{"formula": "2H-AgFeO₂(112̄0)", "case": "terminated by a half-occupied layer of AgFeO₂ over AgFeO₂", "xc": "r²SCAN+U", "magnetization integrated within the sphere around each topmost Fe atom [Bohr magnetons]": 3.72}